Simulation summary

Crystal  Symmetry  Functional  Result
RbAgZn2Cl6  C2/c, no. 15  r2SCAN + spin-orbit coupling  spin splitting ΔEVB 0.00 meV; VB spin-splitting coefficient α 0.00 eV Å; spin-splitting energy ΔE (CB) 0.00 meV; conduction band spin splitting parameter αc 0.00 eV Å
PtSeS  R-3m  r2SCAN+rVV10  Pugh's ratio B/G 1.85; longitudinal sound velocity vL 3.07 km/s; shear sound velocity 1.72 km/s; mean acoustic wave velocity 1.92 km/s; Debye temp. 207 K; minimum lattice thermal conductivity κ_min 0.48 W/m-K